DFT results

At the r2SCAN level, Ruddlesden-Popper strontium orthostannate in I4/mmm, tetragonal shows a basal-plane hole effective mass of 2.5 m₀ and a hole effective mass along [001] of 0.96 m₀.
At the r²SCAN+rVV10 level, orthorhombic Ba2InAsTe5 in Cmc21, orthorhombic shows a hole effective mass along [001] of 0.38 m₀ and an a-axis hole effective mass of 0.42 m₀.
According to r2SCAN, tetragonal NaNd(SeO4)2 in I-4m2, tetragonal has a basal-plane hole effective mass of 3.8 m₀ and a hole effective mass along [001] of 8.9 m₀.
According to r²SCAN+rVV10, tetragonal Cs2IrBrCl5 in I4mm, tetragonal has a basal-plane hole effective mass of 4.2 m₀ and a hole effective mass along [001] of 5.5 m₀.
At the r2SCAN level, tetragonal BiCu2O4 in I41/a, tetragonal shows a basal-plane hole effective mass of 4.0 m₀ and a hole effective mass along [001] of 1.8 m₀.
According to r2SCAN, cuspidine-type Nd4Ga2O9 has a mh at 5° to [100] of 3.9 m₀, a hole mass 5° off the ab-plane normal of 8.7 m₀ and a hole effective mass along b of 12 m₀.
At the r²SCAN+rVV10 level, trigonal PbPa2Se6 in P-31m, trigonal shows a basal-plane hole effective mass of 0.37 m₀ and a hole effective mass along [001] of 0.31 m₀.
At the r2SCAN level, monoclinic K3PaV2O8 in C2/m, monoclinic shows a mh at 10° to [100] of 8.6 m₀, a hole effective mass along b of 9.8 m₀ and a hole mass 10° off the ab-plane normal of 25 m₀.
At the r²SCAN+rVV10 level, triclinic C12H14Cl2N6O4 in P-1, triclinic shows a hole mass 13° off the ab-plane normal of 18 m₀.
According to r2SCAN, monoclinic AgPO4 in C2/c, monoclinic has a hole effective mass along a direction 4° from [10−1] of 1.9 m₀, a hole effective mass along a direction 6° from [101] of 10 m₀ and a hole effective mass along b of 12 m₀.
According to r2SCAN, FrRh(SO4)2 in P-1 has a mh at 9° to [100] of 1.7 m₀ and an effective mass of holes at 15° to the ac-plane normal of 3.6 m₀.